First-principles data

r²SCAN run on Zr6PtSb2 in P-62m finished: reflectance (450 nm) = 47 %, reflectance (550 nm) = 55 %, reflectance (633 nm) = 54 %, reflectance (650 nm) = 54 %
HSE run on Ge1 Sb1 Te3 in R3m, rhombohedral, uniaxial ε_[1-100] = -2.4%, ε⊥ = 0 finished: density of states within about 0.2 eV of the Fermi level = 0.451 states/eV per atom
r2SCAN + SOC run on Cu1 La1 Si1 in P6_3/mmc, hexagonal, mobile electrons (remark: The undoped crystal's own electrons and holes change the coefficient by 10 μV/K or more up to 10²¹ per cm³ at 300 K, up to 10²¹ at 600 K and up to 10²¹ at 900 K, and the second set's often at heavier doping and lower temperature too. Those values hang on the overlap, and on giving electrons and holes the same relaxation time. r2SCAN can close a real gap. HSE06 gives these bands no gap) finished: Seebeck coefficient at 300 K (doping 1e+20 per cm³) = -11 μV/K, Seebeck coefficient at 300 K (doping 1e+21 per cm³) = -12 μV/K
r²SCAN run on Au1 Zn3 Zr1 in P2_1/m, monoclinic (remark: metallic, and in good metals electrons carry most of the heat) finished: bulk over shear modulus = 2.47, longitudinal sound speed = 4.37 km/s, transverse sound speed = 2.24 km/s, mean sound speed = 2.51 km/s, Debye temperature = 295 K, minimum lattice thermal conductivity = 0.77 W/(m K)
r2SCAN+U run on CrP3O9 (chromium metaphosphate) in P2_1/c, monoclinic finished: energy above hull = 0.0 meV/atom, density = 2.50 g/cm³
vdW-DF-cx run on La1 P2 Pt2 Sr1 in P-3m1, trigonal finished: lowest optical phonon at the zone centre (negative if imaginary) = 71.63 cm⁻¹
r2SCAN+rVV10 run on In1 Na1 O4 Sn1 in Pmc2_1, orthorhombic finished: shear modulus = 66 GPa, Young's modulus = 168 GPa
r²SCAN run on Ca1 Cu1 Zn6 in P4/mmm, tetragonal finished: unscreened plasma energy of free electrons = 6.96 eV, least unscreened plasma energy over polarisations = 6.09 eV, lowest plasmon = 11.55 eV, plasmonic quality −ε1/ε2 at 633 nm = 2.3, sunlight absorbed by an opaque piece = 18 %, daylight through a 10 nm film = 32 %
PET-OMAD-S (machine-learned potential) run on SnGe2Si5 in P-42m finished: volume = 22.2 Å³/atom
HSE run on K5AgSb2 in R-3m finished: calculated band gap = 1.44 eV
SevenNet-0 (machine-learned potential) run on NbCrN in P4/nmm finished: lowest optical phonon at the zone centre (negative if imaginary) = 76.10 cm⁻¹
DD-r2SCANH with spin-orbit coupling run on Cs2 Mo3 O12 Ti1 in C2, monoclinic finished: excess of the least direct gap over the band gap by DD-r2SCANH = 0.03 eV
r2SCAN+U run on Eu1 H6 Na1 Rh1 in F-43m, cubic finished: mean spins with what they induce (Eu) = 7 μB
rev-vdW-DF2 run on CrSCl in P3m1, at 2 GPa finished: net moment = 1.00 μB/atom
GGA-PBEsol run on ordered Mg0.4Cd0.2Zn0.4S in I-4m2, tetragonal, (100) facet, 3.9 Å thin film finished: surface electron affinity = 3.49 eV
r2SCAN+U run on Pr2CoPtO6 in P21/c finished: electrons per atom (filled shells, Pr 5d) = 1.2, band centre from the valence band top (filled shells, Pr 5d) = -3.62 eV, electrons per atom (filled shells, Co 3d) = 7.2, band centre from the valence band top (filled shells, Co 3d) = -2.93 eV, electrons per atom (filled shells, Pt 5d) = 7.7, band centre from the valence band top (filled shells, Pt 5d) = -3.75 eV
r2SCAN+rVV10 and r2SCAN run on BaTe3 (barium tritelluride) in P-42_1m, tetragonal finished: electron Frohlich coupling = 1.07, electron polaron binding = 15 meV, electron polaron mass = 0.72 m_e, mean longitudinal polar phonon = 13 meV
r2SCAN shifted to the HSE06 gap run on Cd1 Ge1 La2 O6 in R-3, rhombohedral finished: onset of direct absorption at 1 per μm = 5.08 eV, calculated onset above band gap = 0.33 eV, onset of direct absorption at 10 per μm = 5.54 eV, direct absorption at 589 nm = 0.00 per μm, efficiency of an ideal solar cell 0.5 μm thick by direct absorption = 0.0 %
r²SCAN run on O8 Sb3 Ta1 in Pc, monoclinic finished: elastic constant (C46) = -0.2 GPa
HSE run on Al1 Lu1 O8 Ta2 in Imm2, orthorhombic, same cell size and shape as ScAlTa2O8 finished: calculated band gap = 4.54 eV
r²SCAN run on Ga2 Rh1 Y2 in C2/m, monoclinic finished: colour CIELAB (L*) = 76, colour CIELAB (a*) = 2, colour CIELAB (b*) = 5, colour CIELAB (C*) = 5
r2SCAN+D4 run on ordered Al0.625Ga0.375Sb0.5As0.5 in Cm, monoclinic finished: mean electron mass = 0.20 m_e
r²SCAN run on Pd5 Y3 in Cmcm, orthorhombic finished: electron phonon coupling lambda = 0.21, three lowest branches share of lambda = 23 %, superconducting temperature = 0.00 K, superconducting temperature anisotropic = 0.00 K, Sommerfeld coefficient with phonon enhancement = 7.5 mJ/(K² mol of formula units), states of both spins at Fermi level = 0.33 per eV per atom
r²SCAN run on Cd2V2O7 in P-1 finished: mean Bader basin volume (Cd) = 14.3 Å³, mean Bader basin volume (V) = 7.2 Å³, mean Bader basin volume (O) = 14.0 Å³
r²SCAN run on C1 N3 Zr4 in P3m1, trigonal, (01-12) facet finished: surface energy = 2.04 J/m2
HISS run on Fe3 Mo1 Si2 in P4/mmm, tetragonal, uniaxial strain ε = +0.8% along [001] finished: calculated band gap = 0.00 eV
r2SCAN+rVV10 run on In3 Se2 in Fdd2, orthorhombic finished: interband ε2 (3 eV) = 19, interband ε2 (5 eV) = 6.6
r2SCAN+rVV10 run on C14H8Mn2N12W in P-1 finished: elastic constant (C45) = 1.4 GPa, elastic constant (C46) = -1.7 GPa, elastic constant (C56) = -0.9 GPa
r2SCAN+rVV10 run on ordered BCl2I in Pm, monoclinic finished: electron mass (at 7° from the normal to the ab plane) = 1.7 m_e, electron mass (at 7° from a) = 2.7 m_e, electron mass (along b) = 8.7 m_e
revPBE run on hcp Y in P63/mmc finished: net moment = 0.00 μB/atom
r2SCAN+rVV10 run on K2 La1 S4 Y1 in P2/m, monoclinic finished: hole mass (at 4° from a) = 0.75 m_e, hole mass (along b) = 0.97 m_e, hole mass (at 4° from the normal to the ab plane) = 3.7 m_e
GGA-PBEsol run on Ca1 O2 Pb1 in Pnma, orthorhombic, at 8 GPa finished: static permittivity = 18.0